Computed values

## TaNi15Zn4 [P4/mmm]
r²SCAN results
magnetic moment: 0.26 Bohr magnetons per atom

## Ca5Te4S [I-4m2]
HSEsol results
remark: without LO-TO splitting
ω_max(Γ): 316 cm^-1

## CaEuI4 [P2/m, No. 10]
r2SCAN+rVV10 results
in-plane electron mass: 0.55 m_e
DOS effective mass m_d* of the conduction band: 0.59 m_e
CB effective density of states at 300 K: 1.1e+19 cm⁻³
splitting between the lowest CB and the next like-spin CB: 0.06 eV
exchange splitting between the conduction band minima of the two spin channels: 0.30 eV
effective mass of a hole (m*_h): 27 m_e

## TlMnF4 [C2/c, No. 15]
r2SCAN+U results
energy above the ground-state hull: 0.0 meV atom⁻¹
density: 6.14 g/cc
formation enthalpy with spin-orbit coupling: -2.541 eV/atom

## Ni16AlSi7O32 [P-43m, No. 215]
r2SCAN+U results
G: 103 GPa
E: 267 GPa

## La3CeCu2O8 [Amm2], at 6 GPa
PBEsol results
highest spin magnetic moment among all atomic sites: 0.007 μ_B

## Fe2Rh [I4/mmm, No. 139]
r²SCAN results
incompressibility: 201 GPa

## K2ScNpTe4 [P2/m, No. 10]
r2SCAN+rVV10 results
cohesive energy (E_coh): 4.07 eV/atom
density: 5.25 g/cc

## Al0.5Ga0.5N/Al0.3125Ga0.6875N heterostructure on Al0.5Ga0.5N(0001)
HSE06+SOC results
remark: this method failed a lab check: barrier for holes
hole barrier from Al0.5Ga0.5N into Al0.3125Ga0.6875N: -0.163 eV

## KCu2VS4 [Ama2, No. 40]
r²SCAN results
remark: signs depend on the cell's orientation
electro-optic tensor element r23: 1.70 pm/V
electro-optic tensor element r33: 1.59 pm/V
electro-optic tensor element r42: 1.54 pm/V
electro-optic tensor element r51: -1.46 pm/V
electro-optic tensor element r13: 0.13 pm/V

## RhF3 (01-12) [R-3c] with a Si2N2O (110) [Cmc2_1] overlayer
r2SCAN+rVV10 with HSE06 band edges results
hole barrier from Si2N2O into RhF3: 0.36 eV
electron barrier from RhF3 into Si2N2O: 3.80 eV

## RuAl2 (001) [Fddd] with a Ca4P2O (101) [I4/mmm] overlayer
r2SCAN+rVV10 with HSE06 band edges results
hole barrier from Ca4P2O into RuAl2: -1.70 eV
electron barrier from RuAl2 into Ca4P2O: -0.26 eV